DFT results

Task: estimate the r²SCAN result for trigonal La6Ca2O9 (P-3m1, no. 164).
Answer: volume of the conventional unit cell 326.6 Å³ and number of atoms in the cell 17

Q: What does PBEsol give for cubic Au3PS4 (P-43m, no. 215)?
A: The unit cell volume is 164.2 Å³, the number of formula units Z is 1 and the volume per atom is 20.52 Å³.

Task: estimate the r²SCAN+U result for tetragonal Cu2GdTlF8 (I422, no. 97).
Answer: volume of the conventional unit cell (Z = 2) 352.6 Å³

Q: What does PBEsol give for BiAuF6 (Fm-3m)?
A: The volume of the conventional unit cell is 644.8 Å³, the number of formula units Z is 4 and the volume per atom is 20.15 Å³.

Q: What does PBEsol give for Na2BaSrB2O6 (Cm)?
A: The unit cell volume (24 atoms) is 305.7 Å³ and the volume per atom is 12.74 Å³.

Task: estimate the SevenNet-l3i5 (machine-learned potential) result for monoclinic Mo4Zr3HfSi4 (Pm, no. 6).
Answer: unit cell volume 203.3 Å³ and number of formula units Z 1

Q: What does r²SCAN give for tetragonal Cu8Au (I4/mmm, no. 139)?
A: The conventional cell volume is 218.9 Å³ and the number of formula units Z is 2.

Task: estimate the r²SCAN result for rhombohedral Ba3(BO3)2 (barium orthoborate) (R-3c, no. 167).
Answer: unit cell volume (hexagonal axes) 1061 Å³, number of atoms in the cell 66 and volume per atom 16.07 Å³

Q: What does r²SCAN give for tetragonal Ag2ScMg (P4/mmm, no. 123)?
A: The volume of the conventional unit cell (Z = 1) is 76.34 Å³.

Q: What does PET-OMAD-S (machine-learned potential) give for alpha-sodium aluminate?
A: The unit cell volume (hexagonal axes, 12 atoms) is 114.2 Å³.

Q: What does r²SCAN give for trigonal Pd15B2 (P3, no. 143)?
A: The conventional cell volume is 241.6 Å³ and the number of atoms in the cell is 17.

Task: estimate the r²SCAN result for tetragonal SnCo2Ti2Se (P-4m2, no. 115).
Answer: volume of the conventional unit cell (Z = 1) 94.26 Å³ and volume per atom 15.71 Å³

Q: What does r²SCAN give for orthorhombic Sb3N5 (Imm2, no. 44)?
A: The volume of the conventional unit cell (Z = 2) is 215.3 Å³ and the volume per atom is 13.46 Å³.

Q: What does PBEsol give for monoclinic Si3Ge (C2, no. 5)?
A: The volume of the conventional unit cell is 441.3 Å³ and the number of atoms in the cell is 24.

Task: estimate the PET-OMAD-S+D3(BJ) (machine-learned potential) result for monoclinic AlGa5N6 (Cm, no. 8).
Answer: cell volume V (24 atoms) 264.9 Å³ and volume per atom 11.04 Å³

Q: What does r²SCAN give for monoclinic Ag2Mg5Sc4 (P2/m, no. 10)?
A: The cell volume V (Z = 1) is 246.7 Å³ and the volume per atom is 22.43 Å³.

Task: estimate the HISS result for hexagonal AuNiSr2P2 (P-6m2, no. 187).
Answer: volume of the conventional unit cell 128.7 Å³ and number of formula units Z 1

Task: estimate the PBE result for tetragonal BeWB (P4/nmm, no. 129).
Answer: cell volume V (6 atoms) 57.24 Å³

Task: estimate the PET-MAD-S 1.6+D3(BJ) (machine-learned potential) result for H5NBr2 (Imm2).
Answer: cell volume 252.1 Å³ and number of formula units Z 2

Q: What does SCAN give for cubic Sc3MgN (Pm-3m, no. 221)?
A: The conventional cell volume is 91.55 Å³ and the number of atoms in the cell is 5.

Task: estimate the r²SCAN+rVV10 result for monoclinic Cd4OHS3Cl (P21/m, no. 11).
Answer: volume of the conventional unit cell 429.0 Å³, number of atoms in the cell 20 and volume per atom 21.45 Å³

Task: estimate the PBEsol result for trigonal VMnRbF6 (P312, no. 149).
Answer: unit cell volume (Z = 1) 154.6 Å³

Q: What does r²SCAN give for orthorhombic Al2SrSe4 (Cccm, no. 66)?
A: The cell volume V (28 atoms) is 759.4 Å³.

Q: What does PBEsol give for Ca2ZnS3 (P-3m1)?
A: The unit cell volume is 119.8 Å³ and the number of formula units Z is 1.